Cr2CoRu [Immm, No. 71] by r2SCAN+SOC => cobalt orbital moment m_orb for S ∥ c 0.072 μ_B, orbital moment μL of Co for spins parallel to the a axis 0.066 μ_B
HfNi4Rh [F-43m] by r2SCAN+SOC => orbital moment μL of Hf for spins parallel to the a axis -0.007 μ_B, orbital moment μL of Ni for spins parallel to the a axis 0.026 μ_B, orbital moment μL of Rh for spins parallel to the a axis 0.042 μ_B
Fe4CoRhSi2 [P-4m2] by r2SCAN+SOC => cobalt orbital moment m_orb for S ∥ c 0.035 μ_B
Sc3Co7Ni2 [R-3m] by r2SCAN+SOC => nickel orbital moment m_orb for S ∥ c 0.040 μ_B, orbital moment μL of Ni for spins parallel to the a axis 0.036 μ_B
V6CrFe [Cmmm, No. 65] by r2SCAN+SOC => orbital moment μL of Cr for spins parallel to the a axis -0.011 μ_B
Fe2Rh5Sn [Pbam, No. 55] by r2SCAN+SOC => iron orbital moment m_orb for S ∥ c 0.060 μ_B
KVCl3 [P63/mmc, No. 194] by r2SCAN+SOC => vanadium orbital moment m_orb for S ∥ c -0.023 μ_B, m_orb(V) for M ∥ b -0.020 μ_B
Ba3Cu2O4Cl2 [Pmma] by r2SCAN+SOC => m_orb(O) for M ∥ b -0.001 μ_B, orbital moment μL of O for spins parallel to the a axis -0.003 μ_B
Cs2RuCl6 [Fm-3m, No. 225] by r2SCAN+SOC => m_orb(Ru) for M ∥ [0.03 1 −0.03] 0.104 μ_B, m_orb(Cl) for M ∥ [0.03 1 −0.03] 0.007 μ_B, orbital moment μL of Ru with magnetisation parallel to [101] 0.103 μ_B, orbital moment μL of Cl with magnetisation parallel to [101] 0.006 μ_B
RhPd6Au [P4/mmm, No. 123] by r2SCAN+SOC => gold orbital moment m_orb for S ∥ c 0.029 μ_B, orbital moment μL of Au for spins parallel to the a axis 0.024 μ_B
Cs2CrAs2 [Ibam] by r2SCAN+SOC => chromium orbital moment m_orb for S ∥ c -0.033 μ_B
Zr2TiV [Fm-3m, No. 225] by r2SCAN+SOC => orbital moment μL of Zr for spins parallel to the a axis -0.006 μ_B, orbital moment μL of Ti for spins parallel to the a axis -0.024 μ_B, orbital moment μL of V for spins parallel to the a axis -0.036 μ_B
Mn2Rh6B [Fm-3m, No. 225] by r2SCAN+SOC => orbital moment μL of Rh for spins parallel to the a axis -0.007 μ_B
Ba2RuIrO6 [R-3m] by r2SCAN+SOC => orbital moment μL of Ru for spins parallel to the a axis -0.037 μ_B
Ca2CoCuN [P4/mmm, No. 123] by r2SCAN+SOC => cobalt orbital moment m_orb for S ∥ c 0.033 μ_B, orbital moment μL of Co for spins parallel to the a axis 0.048 μ_B
K2NaCrCl6 [Fm-3m, No. 225] by r2SCAN+SOC => chromium orbital moment m_orb for S ∥ c -0.018 μ_B, orbital moment μL of Cr for spins parallel to the a axis -0.018 μ_B
MnFeTe4 [P2/m, No. 10] by r2SCAN+SOC => m_orb(Mn) for M ∥ b 0.051 μ_B, m_orb(Fe) for M ∥ b 0.113 μ_B
BaNiAs [P63/mmc] by r2SCAN+SOC => nickel orbital moment m_orb for S ∥ c 0.035 μ_B, orbital moment μL of Ni for spins parallel to the a axis 0.027 μ_B
V2FeNi6 [C2/m, No. 12] by r2SCAN+SOC => m_orb(V) for M ∥ b -0.005 μ_B
TaFePd14 [P4/mmm, No. 123] by r2SCAN+SOC => tantalum orbital moment m_orb for S ∥ c -0.007 μ_B, orbital moment μL of Ta for spins parallel to the a axis -0.010 μ_B
spinel ZnCr2Se4 by r2SCAN+SOC => orbital moment μL of Cr for spins parallel to the a axis -0.004 μ_B, orbital moment μL of Se for spins parallel to the a axis 0.002 μ_B
CrFe3Ir12 [P4/mmm] by r2SCAN+SOC => chromium orbital moment m_orb for S ∥ c 0.059 μ_B, orbital moment μL of Cr for spins parallel to the a axis 0.036 μ_B
V6FeGe [Pm-3] by r2SCAN+SOC => orbital moment μL of Fe for spins parallel to the a axis 0.024 μ_B
WMo2Fe [Cmm2, No. 35] by r2SCAN+SOC => m_orb(Fe) for M ∥ b 0.090 μ_B, tungsten orbital moment m_orb for S ∥ c 0.010 μ_B